{"compound": "LiBaB3S6", "space_group": "Cc, monoclinic", "system": "(11-1)-oriented surface", "method": "r2SCAN+rVV10", "surface energy per unit area [J/m²]": 0.4}
{"compound": "NaScSi", "space_group": "P4/nmm, tetragonal", "method": "DFT (r2SCAN)", "crystallographic density Dx [g/cm³]": 2.05, "cohesive energy [eV atom⁻¹]": 3.57}
{"compound": "HfZnGe", "space_group": "I4/mmm, tetragonal", "method": "DFT (r2SCAN)", "mean atoms-in-molecules (AIM) basin volume for Hf [Å³]": 14.8, "mean atoms-in-molecules (AIM) basin volume for Zn [Å³]": 14.1, "mean atoms-in-molecules (AIM) basin volume for Ge [Å³]": 21.8}
{"compound": "Nb2PdS5", "space_group": "C2/m, monoclinic", "method": "r2SCAN+SOC", "remark": "The undoped crystal's own electrons and holes change the coefficient by 10 μV/K or more up to 10²¹ per cm³ at 300 K, up to 10²¹ at 600 K and up to 10²¹ at 900 K, and the second set's often at heavier doping and lower temperature too. Those values, of which some even have their sign reversed, hang on the overlap, and on giving electrons and holes the same relaxation time. r2SCAN can close a real gap. HSE06 gives these bands no gap", "undoped Seebeck coefficient at room temperature in the density-of-states scattering model [μV K⁻¹]": -87, "undoped Seebeck coefficient at 600 K in the density-of-states scattering model [μV K⁻¹]": -58, "undoped Seebeck coefficient at 900 K in the density-of-states scattering model [μV K⁻¹]": -48}